formula & symmetry & method & remark & result \\
\hline
B2CaO8Si2 & #2 & r²SCAN & - & total spin moment 0.00 μB/formula unit \\
LiSbBr4 & P2/m & r2SCAN+rVV10 & - & total spin moment 0.00 μB per formula unit \\
Ba2O6SrU & #14 & r2SCAN+rVV10 & - & net magnetic moment 0.00 μB per formula unit \\
Mg2O5Rh2 & #55 & r²SCAN & - & total magnetic moment per formula unit 0.00 μB \\
Cd2F15Ni3 & #146 & r2SCAN+U & - & magnetic moment per formula unit 3.0 μB \\
half-Heusler IrMnSn & - & revPBE+D3 & in its own antiferromagnetic order & net moment 0.00 μB/formula unit \\
zircon-type GdO4V & - & r²SCAN & - & total magnetic moment 0.00 μB per formula unit \\
Bi2BrO4Sc & #123 & r²SCAN & - & total magnetic moment per formula unit 0.00 μB \\
BeN3SiY & #9 & r²SCAN & - & magnetic moment 0.00 μB/formula unit \\
Sc4Pd3Pt & Im-3m & GGA-PBEsol & - & net moment per formula unit 0.00 μB \\
AsInSe & #62 & r2SCANh & - & total spin moment per formula unit 0.00 μB \\
Fe3Li5O8 & #36 & r2SCAN+U & the magnetic order is undecided & magnetic moment 0.00 μB per formula unit \\
Fe6Ge6Mg & #191 & r²SCAN & - & net magnetic moment 0.00 μB/formula unit \\
Ba2LaO6Ru & #148 & vdW-DF2 & other calculations of this phase find no net moment & magnetic moment 3.0 μB/formula unit \\
Hf2O6RbY & #162 & r2SCAN+rVV10 & - & magnetic moment 0.00 μB per formula unit \\
NiCrO4 & Cmcm & r2SCAN+U & - & net magnetic moment per f.u. 0.00 Bohr magnetons \\